Calculated properties

compound, space group, case, method, mean density of states in a window of roughly ±0.4 eV centred on EF [states/eV per atom], E_strained − E_unstrained [meV per atom], uniaxial stress σ (positive in tension) [GPa]
CN5Zr6, No. 12, uniaxial [010] strain of +1%, vdW-DF2, 0.321, 1.328, 3.156